[rVV10] C8H18As2O4 in C2/m, #12: unit cell volume (Z = 2) = 670.9 Å³, volume per atom = 10.48 Å³
[EAM (force field)] FeNi3 in Pmmn, #59: unit cell volume (Z = 2) = 89.44 Å³, volume per atom = 11.18 Å³
[r2SCAN] Eu3Ge5 in Cmcm, #63: unit cell volume = 742.4 Å³, number of atoms in the cell = 32
[r2SCAN] Sn7PdPb8Te16 in Cm, #8: unit cell volume (64 atoms) = 2155 Å³
[TM] TaPb2O4 in I4/mmm, #139: unit cell volume = 212.8 Å³, number of formula units Z = 2
[HSE06] SnZn2Se4 in I-42m, #121: unit cell volume = 367.2 Å³, number of atoms in the cell = 14, volume per atom = 26.23 Å³
[r2SCAN] MnNi4Si6 in I-42m: unit cell volume (Z = 2) = 293.4 Å³
[HSE06] Bi3AgO6 in P2/m, #10: unit cell volume (10 atoms) = 153.7 Å³, volume per atom = 15.37 Å³
[LAK] W6MoTa in P4/mmm, #123: unit cell volume = 131.5 Å³, number of formula units Z = 1, volume per atom = 16.44 Å³
[r2SCAN] Mo5B2P in I4/mcm, #140: unit cell volume = 395.5 Å³, number of formula units Z = 4
[r2SCAN] Os2Si3 (osmium sesquisilicide) in Pbcn, #60: unit cell volume = 560.8 Å³, number of formula units Z = 8
[r²SCAN+U] In2CrF5 in P-1: unit cell volume = 264.3 Å³, number of formula units Z = 2
[r2SCAN] BiLaTe in P4/nmm, #129: unit cell volume (6 atoms) = 198.3 Å³
[revPBE] alpha-beryllium hydride: unit cell volume (36 atoms) = 304.2 Å³
[r²SCANh] Al3YN4 in Cm, #8: unit cell volume = 194.4 Å³, number of formula units Z = 2
[CHGNet 0.3.0 (machine-learned potential)] ordered In0.5Al0.5YN2 in P3m1, #156: unit cell volume = 128.0 Å³, number of atoms in the cell = 8